Cmcm NiB(110) on I41/a CaMoO4(001) was studied in r2SCAN+rVV10, where its shortest interatomic distance across the interface equals 1.95 Å and its interface dipole equals 0.39 eV.
Au1 Hf1 Pt1 Zn1 (F-43m) was studied in r²SCAN, where its K0 equals 171 GPa.
As1 Ca2 Fe1 O6 (P4mm) was studied in HSE06, where its calculated bandgap equals 3.90 eV.
Cu5 Ge1 (Cmmm) was studied in r²SCAN, where its distance between nearest copper atoms equals 2.51 Å and its nearest-neighbour Cu–Ge distance equals 2.56 Å.
Within r²SCAN, F6 Ir1 Ru1 (P312) is found to have an electron effective mass m* of 45.00 m₀.
Within r²SCAN, NbMoSi4 (P4/mmm) is found to have a volumetric mass density of 5.97 g cm⁻³, an E_hull (compound itself excluded from the hull) of 62 meV atom⁻¹, a cohesion energy of 5.56 eV atom⁻¹ and a DOS at EF of 0.21 per eV per atom.
Within r2SCAN with HSE06 band edges, Li substituting for Mg in ordered Mg0.75Zn0.25O (P-43m) (Δμ at the growth limit of lowest defect ΔHf) (remark: further charges may be stable) is found to have a defect formation energy ΔHD,q (q = 0, EF = EV) of 1.28 eV and a defect formation energy ΔHD,q (q = -1, EF = EV) of 3.06 eV.
Within r²SCAN, F12 Li1 Rh3 Tl2 (R-3m) is found to have a principal EFG component Vzz at the Li site of 0.02 ×10²¹ V/m², a η of the EFG at Li of 0.00, a magnitude of the Li quadrupole coupling constant of 0.020 MHz, a highest nuclear quadrupole resonance frequency of lithium of 0.010 MHz, a principal EFG component Vzz at the Tl site of 2.35 ×10²¹ V/m² and a η of the EFG at Tl of 0.00.
Experiment gives FeVO4 (phase I, P-1) a band gap of 2.1 eV. iron vanadate (P-1) was studied in HSE06, where its calculated bandgap equals 3.46 eV.
The (001) facet of Co2 Ni1 O6 Sr1 (Cmcm) (spin polarization neglected) was studied in r2SCAN+U, where its E_vac − E_VBM equals 2.08 eV.
Ba1 Cu1 Sc1 Se2 Te1 (Cmcm) was studied in r2SCAN+rVV10, where its mean Ba Bader volume equals 27.0 Å³, its mean Cu Bader volume equals 14.3 Å³, its mean Sc Bader volume equals 11.3 Å³, its mean Te Bader volume equals 36.3 Å³ and its mean Se Bader volume equals 33.8 Å³.
Fe4 Mg3 Mo6 O24 (P-1) was studied in r2SCAN+U, where its energy separation to the next valence band of the same spin equals 0.00 eV.